Calculated properties

We ran r²SCANh on PbLa7GaAl7O24 (space group P1, #1) and found that its unit-cell volume is 877.6 Å³ and its number of atoms in the cell is 80. We ran r2SCAN on Hg2Ti4N3 (mercury titanium nitride) (space group R-3m, #166) and found that its unit-cell volume (hexagonal axes) is 344.8 Å³ and its number of atoms in the cell is 27. When intermetallic Cr3Rh4 (space group C2/m, #12) is calculated with PBEsol, the unit-cell volume is 177.0 Å³ and the number of formula units Z is 2. We ran AM05 on intermetallic SrRuZn (space group P-6m2, #187) and found that its unit-cell volume is 66.15 Å³, its number of formula units Z is 1 and its volume per atom is 22.05 Å³. When HfSiO4 (space group Fmmm, #69) is calculated with SevenNet-0 (machine-learned potential), the unit-cell volume (Z = 8) is 1150 Å³. When In7P5As2 (space group I-4m2, #119) is calculated with r2SCAN, the unit-cell volume is 741.9 Å³, the number of formula units Z is 2 and the volume per atom is 26.50 Å³. When Pt2Cu (space group I4/mcm) is calculated with PBEsol, the unit-cell volume (12 atoms) is 169.3 Å³. We ran PBEsol on Ga6P2AsSb3 (space group P3m1) and found that its unit-cell volume (12 atoms) is 296.2 Å³ and its volume per atom is 24.69 Å³. When Sr6Ca6SnSi5 (strontium calcium tin silicide) (space group P-6, #174) is calculated with PET-MAD-S 1.6+D3(BJ) (machine-learned potential), the unit-cell volume is 547.3 Å³ and the number of atoms in the cell is 18. We ran LDA on RbNaCdO2 (space group C2/m) and found that its unit-cell volume (Z = 4) is 337.5 Å³ and its volume per atom is 16.88 Å³. We ran PBEsol on IrTe2 (iridium telluride) (space group Pa-3, #205) and found that its unit-cell volume (12 atoms) is 268.9 Å³. We ran r²SCAN+rVV10 on sulvanite Cu3NbS4 (space group P-43m) and found that its unit-cell volume (Z = 1) is 161.0 Å³. When intermetallic CoPd5 (space group Cmmm, #65) is calculated with PBEsol, the unit-cell volume (Z = 2) is 168.2 Å³. We ran r²SCAN+rVV10 on Pb2Se5 (lead selenide) (space group P21212, #18) and found that its unit-cell volume (14 atoms) is 401.0 Å³. We ran r²SCAN+rVV10 on CsYbTe4 (cesium ytterbium telluride) (space group P4/nbm, #125) and found that its unit-cell volume is 439.4 Å³ and its number of atoms in the cell is 12. When CsRbCrF6 (cesium rubidium chromium fluoride) (space group Cmcm, #63) is calculated with PBE+U, the unit-cell volume (36 atoms) is 664.6 Å³.